First-principles data

Compound, Space group, System, Functional, Seebeck coefficient calculated with AMSET at 900 K and a hole concentration of 10¹⁹ cm⁻³ [μV/K], AMSET-calculated p-type power factor maximized over carrier concentration at 900 K [μW/(cm K²)], "(S²σ)_max for hole doping along the highest-PF axis (AMSET, T = 900 K) [μW/(cm K²)]", "Ratio of the maximum p-type power factor along the best axis to the worst-axis power factor at the same carrier concentration (AMSET, 900 K)", "ZT_max (p-type, T = 900 K, κ_ph assumed)"
ScGeSbTe4, Pnma, "temperature: 900, bands: hse06, carriers: holes, doping: 19", "AMSET without the carriers' screening of phonons (r2SCAN's bands fitted to HSE06's, with spin-orbit coupling)", 302, 14.6, 29.7, 11.8, 0.90
NaMgBi, "P4/nmm, #129", "temperature: 900, bands: hse06, carriers: holes, doping: 19", "AMSET without the carriers' screening of phonons (r2SCAN's bands fitted to HSE06's, with spin-orbit coupling)", 60, 17.1, 24.1, 6.9, 0.69